DFT results

DFT (r2SCAN) predicts that omega-titanium (T = 300 K) has a median mean free path (MFP) of heat-conducting phonons of 29 nm, a median heat-carrier speed of 3.3 km s⁻¹ and a median relaxation time τ of the heat carriers of 8.7 ps.
DFT (r2SCAN) predicts that Tm2CdS4 (space group Fd-3m) (at 600 K) has a median mean free path (MFP) of heat-conducting phonons of 76 nm, a median heat-carrier speed of 2.1 km s⁻¹ and a median relaxation time τ of the heat carriers of 34 ps.
DFT (r2SCAN) gives monoclinic WMgYNaO6 (space group P21, #4) (T = 300 K) a median mean free path (MFP) of heat-conducting phonons of 50 nm, a median heat-carrier speed of 3.1 km s⁻¹ and a median relaxation time τ of the heat carriers of 13 ps.
DFT (r2SCAN) gives V5Te4 (space group C2/m) (at 600 K) a median mean free path (MFP) of heat-conducting phonons of 28 nm, a median heat-carrier speed of 2.3 km s⁻¹ and a median relaxation time τ of the heat carriers of 11 ps.
r2SCAN+rVV10 predicts that orthorhombic ZnBiCsTe3 (space group Cmcm, #63) (T = 300 K) has a median mean free path (MFP) of heat-conducting phonons of 11 nm, a median heat-carrier speed of 1.2 km s⁻¹ and a median relaxation time τ of the heat carriers of 9.1 ps.
DFT (r2SCAN) gives tetragonal PtMn3 (space group P-4m2, #115) (T = 300 K) a median mean free path (MFP) of heat-conducting phonons of 12 nm, a median heat-carrier speed of 2.1 km s⁻¹ and a median relaxation time τ of the heat carriers of 5.8 ps.
DFT (r2SCAN) gives orthorhombic CuY2KS4 (space group Cmcm, #63) (T = 300 K) a median mean free path (MFP) of heat-conducting phonons of 35 nm, a median heat-carrier speed of 2.5 km s⁻¹ and a median relaxation time τ of the heat carriers of 13 ps.
DFT (r2SCAN) predicts that zircon-type LuPO4 (space group I41/amd) (at 300 K) has a median mean free path (MFP) of heat-conducting phonons of 84 nm, a median heat-carrier speed of 3.3 km s⁻¹ and a median relaxation time τ of the heat carriers of 25 ps.
r2SCAN+rVV10 predicts that monoclinic MnSbSe4 (space group P2/m, #10) (T = 300 K) has a median mean free path (MFP) of heat-conducting phonons of 35 nm, a median heat-carrier speed of 2.1 km s⁻¹ and a median relaxation time τ of the heat carriers of 13 ps.
r2SCAN+rVV10 predicts that trigonal ordered Hg0.5Cd0.5Te (space group P3m1, #156) (T = 300 K) has a median mean free path (MFP) of heat-conducting phonons of 9.7 nm, a median heat-carrier speed of 1.2 km s⁻¹ and a median relaxation time τ of the heat carriers of 8.6 ps.
r2SCAN+U predicts that Ba4Mn2O7 (space group Cmce) (at 600 K) has a median mean free path (MFP) of heat-conducting phonons of 25 nm, a median heat-carrier speed of 2.6 km s⁻¹ and a median relaxation time τ of the heat carriers of 7.6 ps.
DFT (r2SCAN) predicts that BaCa2O3 (space group P-3m1) (at 300 K) has a median mean free path (MFP) of heat-conducting phonons of 9.5 nm, a median heat-carrier speed of 2.9 km s⁻¹ and a median relaxation time τ of the heat carriers of 4.8 ps.
r2SCAN+rVV10 gives MoTeS (space group R3m) (at 300 K) a median mean free path (MFP) of heat-conducting phonons of 110 nm, a median heat-carrier speed of 2.6 km s⁻¹ and a median relaxation time τ of the heat carriers of 35 ps.
r2SCAN+U predicts that spinel CdCr2O4 (space group Fd-3m) (at 600 K) has a median mean free path (MFP) of heat-conducting phonons of 28 nm, a median heat-carrier speed of 3.0 km s⁻¹ and a median relaxation time τ of the heat carriers of 8.8 ps.
DFT (r2SCAN) predicts that Sc2O2Se (space group P63/mmc) (at 600 K) has a median mean free path (MFP) of heat-conducting phonons of 12 nm, a median heat-carrier speed of 3.5 km s⁻¹ and a median relaxation time τ of the heat carriers of 3.4 ps.
r2SCAN+rVV10 predicts that monoclinic ScBiK2Te4 (space group P2/m, #10) (T = 300 K) has a median mean free path (MFP) of heat-conducting phonons of 16 nm, a median heat-carrier speed of 1.4 km s⁻¹ and a median relaxation time τ of the heat carriers of 11 ps.